Computed values

Calculations on p-type conduction in LaTeF (#194) with HSE06 + SOC yield a max. power factor/τ (Seebeck magnitude ≥ 100 μV/K, T = 300 K) of 2.6 ×10¹⁰ W/(m K² s) and a max. power factor/τ (Seebeck magnitude ≥ 100 μV/K, T = 600 K) of 12 ×10¹⁰ W/(m K² s).

With PET-OMAD-S (machine-learned potential), we obtain for the Zr-Cu-Ag compound ZrCuAg2 (#119) a softest optical mode frequency at q = 0 (negative if unstable) of 120.8 cm-1.

Calculations on amorphous silicon lithium oxide (Li/(Si+Li) = 0.05) with r2SCAN+rVV10 (remark: a learned potential made the glass; this method failed its lab check; its conductivities tend to be low) yield a 600 K thermal conductivity by the Allen-Feldman (AF) method of 1.17 W/mK.

Calculations on (C6H6O2)(C10H2N4) (P-1) with r2SCAN+rVV10 shifted to the HSE06 gap yield a refractive index for 589 nm light polarised at an angle of 12° to the b-axis of 0.17, a n(589 nm) at 31° from the a axis of 1.92 and a refractive index at 589 nm at 25° to the c axis of 2.22.